Calculated properties

[PET-MAD] ScNbSnB2 [P3m1], temperature: 1200: average linear CTE (300–1200 K, MD with a universal MLIP) = 11.1 ppm/K, axial CTE anisotropy α_max − α_min (300–1200 K, universal MLIP MD) = 2.4 ppm/K